DFT results

Q: What does r²SCAN give for HfSc4N5 (space group Immm)?
A: The energy released on reaction with solid Cu is 0.00 eV per Cu atom and the relative mass increase Δm/m_0 for the first Cu uptake step is 0.0 %.